| formula | symmetry | method | result |
|---|---|---|---|
| Ag2CeCl6Cs | R-3 | r²SCAN+U shifted to the HSE06 gap | onset of direct absorption at 1 per μm 5.33 eV; calculated onset above band gap 0.81 eV; onset of direct absorption at 10 per μm 6.08 eV; direct absorption at 589 nm 0.00 per μm; efficiency of an ideal solar cell 0.5 μm thick by direct absorption 0.0 % |
| Cl6KRbRh | P312 | r²SCAN+rVV10 | electron effective mass 14.00 m_e |